First-principles data

r2SCAN+rVV10 run on cubic Pd(110) on orthorhombic ScAlN₂(110) [wurtzite (10-10)] finished: shortest interatomic distance across the interface = 2.07 Å, interface dipole potential = 1.22 eV
r²SCAN run on Ca₅SnS₆ [C2/m, No. 12] finished: band gap pressure coefficient = -78.9 meV/GPa, calculated band gap volume deformation potential = 4.80 eV, calculated dE_g^dir/d ln V = 4.61 eV, bulk modulus = 60.8 GPa
r2SCAN+rVV10 run on USb₂O₆ [C2/m, No. 12], T = 600 K finished: median mean free path (MFP) of heat-conducting phonons = 8.8 nm, median heat-carrier speed = 2.2 km/s, median phonon lifetime (heat-carrying modes) = 3.8 ps
r2SCAN+rVV10 run on PtCrTe₄ [P2/m, No. 10] finished: normalized volume derivative of the magnetic moment, (V/M)(dM/dV) = 0.35, bulk modulus = 42.5 GPa